First-principles data

Compound & Space group & Functional & Result \\
\hline
MgAu$_{2}$Al$_{2}$ & Pmmn & DFT (r2SCAN) & single-crystal elastic constant C44 53.9 GPa; single-crystal elastic constant C55 49.4 GPa; single-crystal elastic constant C66 26.6 GPa \\
Pd$_{5}$AgSe & P4/mmm & DFT (r2SCAN) & single-crystal elastic constant C11 187 GPa; single-crystal elastic constant C12 135 GPa; single-crystal elastic constant C13 122 GPa; single-crystal elastic constant C33 191 GPa; single-crystal elastic constant C44 48.9 GPa; single-crystal elastic constant C66 62.0 GPa \\
Pr3Sb5O12 & I-43m & DFT (r2SCAN) & single-crystal elastic constant C11 122 GPa; single-crystal elastic constant C12 31.5 GPa; single-crystal elastic constant C44 38.3 GPa \\
ZrTi$_{6}$Sb$_{6}$ & P6/mmm & DFT (r2SCAN) & single-crystal elastic constant C11 206 GPa; single-crystal elastic constant C12 58.8 GPa; single-crystal elastic constant C13 50.9 GPa; single-crystal elastic constant C33 211 GPa; single-crystal elastic constant C44 62.6 GPa \\
La$_{5}$Ir$_{3}$ & P4/ncc & DFT (r2SCAN) & single-crystal elastic constant C11 84.0 GPa; single-crystal elastic constant C12 68.9 GPa; single-crystal elastic constant C13 46.2 GPa; single-crystal elastic constant C33 79.0 GPa; single-crystal elastic constant C44 14.9 GPa; single-crystal elastic constant C66 14.0 GPa \\
Ca$_{2}$(CO$_{3}$)F$_{2}$ & Pbcn & DFT (r2SCAN) & single-crystal elastic constant C11 138 GPa; single-crystal elastic constant C12 74.6 GPa; single-crystal elastic constant C13 51.0 GPa; single-crystal elastic constant C22 161 GPa; single-crystal elastic constant C23 73.2 GPa; single-crystal elastic constant C33 84.1 GPa \\
Sr$_{3}$Pd$_{2}$Sb$_{3}$ & Cmcm & r2SCAN+rVV10 & single-crystal elastic constant C11 118 GPa; single-crystal elastic constant C12 38.5 GPa; single-crystal elastic constant C13 40.0 GPa; single-crystal elastic constant C22 98.0 GPa; single-crystal elastic constant C23 30.5 GPa; single-crystal elastic constant C33 106 GPa \\
Ba$_{2}$MgSnS$_{5}$ & Cmc2$_{1}$ & r2SCAN+rVV10 & single-crystal elastic constant C44 19.1 GPa; single-crystal elastic constant C55 23.6 GPa; single-crystal elastic constant C66 26.3 GPa \\
TaAl$_{5}$ & P6$_{3}$22 & DFT (r2SCAN) & single-crystal elastic constant C11 203 GPa; single-crystal elastic constant C12 79.3 GPa; single-crystal elastic constant C13 74.0 GPa; single-crystal elastic constant C33 244 GPa; single-crystal elastic constant C44 82.8 GPa \\
Sr2Cu4SnSb3 & P-4m2 & DFT (r2SCAN) & single-crystal elastic constant C11 94.2 GPa; single-crystal elastic constant C12 52.7 GPa; single-crystal elastic constant C13 51.4 GPa; single-crystal elastic constant C33 103 GPa; single-crystal elastic constant C66 35.4 GPa \\
Ca₂CoO₆W & P2₁/c & r2SCAN+U & single-crystal elastic constant C44 94.0 GPa; single-crystal elastic constant C55 74.0 GPa; single-crystal elastic constant C66 58.9 GPa; single-crystal elastic constant C15 3.9 GPa; single-crystal elastic constant C25 -3.1 GPa; single-crystal elastic constant C35 8.3 GPa \\
HfZrSnN & P$\bar{6}$m2 & DFT (r2SCAN) & single-crystal elastic constant C11 243 GPa; single-crystal elastic constant C12 84.8 GPa; single-crystal elastic constant C13 118 GPa; single-crystal elastic constant C33 263 GPa; single-crystal elastic constant C44 94.6 GPa \\
potassium barium phosphate & Pnma & DFT (r2SCAN) & single-crystal elastic constant C44 29.0 GPa; single-crystal elastic constant C55 35.7 GPa; single-crystal elastic constant C66 35.2 GPa \\
Y2Ru2Ge2C & C2/m & DFT (r2SCAN) & single-crystal elastic constant C11 235 GPa; single-crystal elastic constant C12 84.8 GPa; single-crystal elastic constant C13 56.4 GPa; single-crystal elastic constant C22 222 GPa; single-crystal elastic constant C23 107 GPa; single-crystal elastic constant C33 195 GPa \\
BiFeSbO$_{6}$ & P$\bar{3}$ & r2SCAN+U & single-crystal elastic constant C15 18.7 GPa \\
Cs$_{2}$RhOCl$_{5}$ & Cmcm & r2SCAN+rVV10 & single-crystal elastic constant C44 8.2 GPa; single-crystal elastic constant C55 14.0 GPa; single-crystal elastic constant C66 11.3 GPa \\
LaZrTa$_{3}$O$_{11}$ & C2 & DFT (r2SCAN) & single-crystal elastic constant C44 83.1 GPa; single-crystal elastic constant C55 83.6 GPa; single-crystal elastic constant C66 49.1 GPa; single-crystal elastic constant C15 -1.4 GPa; single-crystal elastic constant C25 1.5 GPa; single-crystal elastic constant C35 0.0 GPa \\
La$_{4}$PTe$_{2}$S & P2/m & r2SCAN+rVV10 & single-crystal elastic constant C11 117 GPa; single-crystal elastic constant C12 35.3 GPa; single-crystal elastic constant C13 53.4 GPa; single-crystal elastic constant C22 118 GPa; single-crystal elastic constant C23 53.9 GPa; single-crystal elastic constant C33 105 GPa \\
Sr$_{2}$Ni$_{4}$GeP$_{3}$ & P$\bar{4}$m2 & DFT (r2SCAN) & single-crystal elastic constant C11 187 GPa; single-crystal elastic constant C12 60.1 GPa; single-crystal elastic constant C13 80.0 GPa; single-crystal elastic constant C33 164 GPa; single-crystal elastic constant C44 80.7 GPa; single-crystal elastic constant C66 47.4 GPa \\
Ca$_{2}$BiRhO$_{6}$ & P2$_{1}$/c & DFT (r2SCAN) & single-crystal elastic constant C46 -0.2 GPa \\
Mn3Cr3V2O16 & P1 & r2SCAN+U & single-crystal elastic constant C45 0.0 GPa; single-crystal elastic constant C46 1.7 GPa; single-crystal elastic constant C56 1.0 GPa \\
Ba$_{2}$CaCrO$_{6}$ & Fm$\bar{3}$m & DFT (r2SCAN) & single-crystal elastic constant C11 226 GPa; single-crystal elastic constant C12 75.1 GPa; single-crystal elastic constant C44 58.0 GPa \\
Sc$_{6}$GaSi$_{2}$ & Immm & DFT (r2SCAN) & single-crystal elastic constant C44 47.9 GPa; single-crystal elastic constant C55 65.6 GPa; single-crystal elastic constant C66 66.1 GPa \\
C$_{6}$H$_{4}$Cl$_{2}$N$_{2}$NiO & P2/c & r2SCAN+rVV10 & single-crystal elastic constant C46 -5.9 GPa \\
CaCuP2O7 & P-1 & DFT (r2SCAN) & single-crystal elastic constant C45 -5.0 GPa; single-crystal elastic constant C46 10.2 GPa; single-crystal elastic constant C56 4.4 GPa \\
tantalum diphosphide & C2/m & DFT (r2SCAN) & single-crystal elastic constant C44 149 GPa; single-crystal elastic constant C55 119 GPa; single-crystal elastic constant C66 107 GPa; single-crystal elastic constant C15 -4.7 GPa; single-crystal elastic constant C25 17.7 GPa; single-crystal elastic constant C35 -2.1 GPa \\
Y$_{2}$Pd$_{4}$ZnSn$_{3}$ & P$\bar{4}$m2 & DFT (r2SCAN) & single-crystal elastic constant C11 126 GPa; single-crystal elastic constant C12 85.2 GPa; single-crystal elastic constant C13 107 GPa; single-crystal elastic constant C33 142 GPa; single-crystal elastic constant C44 25.1 GPa; single-crystal elastic constant C66 24.1 GPa \\
NiSnTe & Pmn2$_{1}$ & DFT (r2SCAN) & single-crystal elastic constant C44 67.4 GPa; single-crystal elastic constant C55 57.6 GPa; single-crystal elastic constant C66 38.1 GPa \\
Hf$_{3}$Co$_{8}$Ga & R3m & DFT (r2SCAN) & single-crystal elastic constant C11 270 GPa; single-crystal elastic constant C12 144 GPa; single-crystal elastic constant C13 119 GPa; single-crystal elastic constant C33 293 GPa; single-crystal elastic constant C44 48.0 GPa; single-crystal elastic constant C14 -19.9 GPa \\
Cu2Ta4O11 & C2/c & DFT (r2SCAN) & single-crystal elastic constant C46 -12.9 GPa \\
K$_{2}$B$_{2}$S$_{7}$ & C2/c & DFT (r2SCAN) & single-crystal elastic constant C44 9.9 GPa; single-crystal elastic constant C55 23.2 GPa; single-crystal elastic constant C66 5.2 GPa; single-crystal elastic constant C15 17.1 GPa; single-crystal elastic constant C25 1.1 GPa; single-crystal elastic constant C35 13.2 GPa \\
DyAsSe & Pnma & DFT (r2SCAN) & single-crystal elastic constant C11 144 GPa; single-crystal elastic constant C12 41.6 GPa; single-crystal elastic constant C13 43.1 GPa; single-crystal elastic constant C22 164 GPa; single-crystal elastic constant C23 53.9 GPa; single-crystal elastic constant C33 151 GPa \\